1. Co₂Be₆B(224̄1) slab (P6̄2m, #189): r²SCAN (remark: perhaps lowered by a distortion) surface energy 1.9 J/m2
2. Co₄GaGe₃(112̄0) slab (R3, #146): r²SCAN surface energy 1.4 J/m2
3. MgCd2Se3 (Imm2), (132) surface: r2SCAN+rVV10 surface energy 0.5 J/m2
4. AuInTe₂(001) slab (I4̄2m, #121), thickness t = 13.8 Å: r²SCAN surface energy 0.1 J/m2
5. CdIn2GeN4 (I-42m), (103) surface: r2SCAN+rVV10 surface energy 1.8 J/m2
6. CuAuAl2O4 (P-6m2), (11-20) surface: r²SCAN surface energy 1.5 J/m2
7. Na₅InO₄(010) slab (Pmmn, #59), thickness t = 7.6 Å: PBEsol surface energy 0.7 J/m2
8. SrLa₃Y₃HfO₁₂(1̄12) slab (P1, #1): r²SCAN surface energy 1.2 J/m2
9. PtAlO₂(011̄2) slab (R3̄m, #166): r²SCAN surface energy 1.5 J/m2
10. Ti₉Ta₇N₂₄(112̄0) slab (R3̄, #148): r²SCAN surface energy 1.4 J/m2
11. UPdGa(101̄0) slab (P6̄2m, #189), outermost layer a half-occupied layer of UPdGa, subsurface Ga: r²SCAN surface energy 1.6 J/m2
12. GaSbS₃(130) slab (Cmc2₁, #36): r2SCAN+rVV10 (remark: perhaps lowered by a distortion) surface energy 0.4 J/m2